Calculated properties

[optPBE-vdW] MgCdZnTe3 in Imm2: conventional cell volume (Z = 2) = 404.0 Å³
[DFT-r2SCAN] orthorhombic Sc7Zr2 intermetallic in No. 63: unit cell volume (Z = 4) = 879.1 Å³
[DFT-r2SCAN] rhombohedral Mg2B2O in No. 166: unit-cell volume (hexagonal axes, 15 atoms) = 143.4 Å³
[MACE-MPA-0 (machine-learned potential)] tetragonal V2NiCu intermetallic in No. 123: unit cell volume = 49.92 Å³, number of atoms in the cell = 4, volume per atom = 12.48 Å³